When RaHfN₂ in Cmce is calculated with r²SCAN+rVV10, the magnetic moment is 0.00 μB/formula unit. We ran r²SCAN on Zr₄Cr in I4/m and found that its magnetic moment is 0.00 μB per formula unit. When La₈Ni₂V₂O₁₇ in C2 is calculated with r²SCAN (remark: another spin order may be lower), the magnetic moment per formula unit is 8.00 μB. When Cs₃ZnI₅ in I4/mcm is calculated with r²SCAN+rVV10, the net magnetic moment is 0.00 μB per formula unit.